{"compound": "UPtSn", "space_group": "P-62m, #189", "method": "r2SCAN", "U 6d contribution to N(EF) in states per eV per U atom": 0.36, "U 5f contribution to N(EF) in states per eV per U atom": 0.71, "Pt 5d contribution to N(EF) in states per eV per Pt atom": 0.15, "Sn 5s contribution to N(EF) in states per eV per Sn atom": 0.040, "Sn 5p contribution to N(EF) in states per eV per Sn atom": 0.18}